Calculated properties

When rhombohedral cadmium metastannate is calculated with PBEsol, the unit cell volume (hexagonal axes, 30 atoms) is 387.7 Å³.

When monoclinic SrCu2In2 (#12) is calculated with r2SCAN, the unit cell volume (10 atoms) is 225.8 Å³.

We ran r2SCAN on AgScW2O8 (C2/c) and found that its unit cell volume is 590.9 Å³ and its number of formula units Z is 4.

We ran r2SCAN on hexagonal CeIrSn (#189) and found that its unit cell volume is 196.7 Å³ and its number of atoms in the cell is 9.

We ran r2SCAN on MgBe2P2 (P-3m1) and found that its unit cell volume is 71.45 Å³ and its number of atoms in the cell is 5.

We ran PBEsol on In3Al2NAs4 (R3m) and found that its unit cell volume (hexagonal axes) is 700.2 Å³ and its number of atoms in the cell is 30.

When orthorhombic Cu2CdGeTe4 (#40) is calculated with r2SCAN, the unit cell volume is 920.5 Å³, the number of formula units Z is 4 and the volume per atom is 28.76 Å³.

When cubic GaAl3Sb4 (#215) is calculated with r2SCAN+rVV10, the unit cell volume is 232.2 Å³ and the number of formula units Z is 1.

We ran r2SCAN on tetragonal Li2SrTa2O7 (#139) and found that its unit cell volume (24 atoms) is 283.3 Å³ and its volume per atom is 11.80 Å³.

We ran r2SCAN on monoclinic KEuP4O12 (#14) and found that its unit cell volume (Z = 4) is 977.0 Å³.

We ran PBEsol on TaNbC2 (P-6m2) and found that its unit cell volume is 51.49 Å³ and its number of formula units Z is 1.

When tetragonal Ti5Pd (#123) is calculated with PBEsol, the unit cell volume (Z = 1) is 96.97 Å³.

We ran r2SCAN on La2Ru3Si3 (P4/nmm) and found that its unit cell volume (Z = 2) is 307.2 Å³ and its volume per atom is 19.20 Å³.

When monoclinic Pd5Au7 (#10) is calculated with r2SCAN, the unit cell volume (12 atoms) is 196.7 Å³ and the volume per atom is 16.39 Å³.

We ran MACE-MPA-0 (machine-learned potential) on D019 Fe3Ga and found that its unit cell volume (8 atoms) is 97.95 Å³ and its volume per atom is 12.24 Å³.

When orthorhombic Co3Ru3Ni2 (#25) is calculated with PET-OMat-S (machine-learned potential), the unit cell volume (Z = 1) is 94.15 Å³.

When orthorhombic Zr4TiAl3 (#51) is calculated with r2SCAN, the unit cell volume is 314.7 Å³ and the number of formula units Z is 2.

When orthorhombic CuCdZn2O4 (#38) is calculated with PET-OMat-S (machine-learned potential), the unit cell volume (16 atoms) is 224.2 Å³.

When antifluorite magnesium germanide (#225) is calculated with PBEsol, the unit cell volume (12 atoms) is 257.2 Å³ and the volume per atom is 21.43 Å³.

We ran r2SCAN on Cu3Au-type MnZn3 and found that its unit cell volume (4 atoms) is 55.36 Å³.

When Li2NdDyO2Se2 (P4mm) is calculated with r2SCAN, the unit cell volume is 140.4 Å³ and the number of formula units Z is 1.

When tetragonal Fe2RuAl3 (#123) is calculated with r2SCAN (remark: doubtful: it relaxed to a cell whose proportions differ from the given one's by over 8%), the unit cell volume is 76.95 Å³ and the number of formula units Z is 1.

When hexagonal ScRh6As4 (#187) is calculated with r2SCAN, the unit cell volume is 167.4 Å³, the number of formula units Z is 1 and the volume per atom is 15.22 Å³.

When rhombohedral MnNi6 (#166) is calculated with PBEsol, the unit cell volume (hexagonal axes, Z = 3) is 217.1 Å³.